Calculated properties

Compound	Symmetry	System	Method	Result
rhombohedral Cu$_3$AgO$_2$	R-3m, rhombohedral	temperature: 600, bands: hse06, doping: 21	r2SCAN's bands fitted to HSE06's (with spin-orbit coupling)	band gap of the bands used, in HSE06 with spin-orbit coupling, negative for an overlap 1.82 eV
monoclinic ZnSr$_2$SbAs	P2$_1$/m, monoclinic	-	r2SCAN+rVV10	electrons per atom (filled shells, Zn 3d) 10; band centre from the valence band top (filled shells, Zn 3d) -7.51 eV; electrons per atom (filled shells, Sb 5s) 1.8; band centre from the valence band top (filled shells, Sb 5s) -9.22 eV; electrons per atom (filled shells, Sb 5p) 4.7; band centre from the valence band top (filled shells, Sb 5p) -2.12 eV
Mg6SiO8	Fm-3m	electrons	HSE06+SOC	Seebeck coefficient at 300 K (doping 1e+18 per cm³) -372 μV/K; Seebeck coefficient at 300 K (doping 1e+19 per cm³) -184 μV/K; Seebeck coefficient at 300 K (doping 1e+20 per cm³) -54 μV/K
triclinic Ni$_3$Cs$_4$O$_6$	P-1, triclinic	-	r2SCAN+U	energy above hull 0.0 meV/atom; density 5.10 g/cm³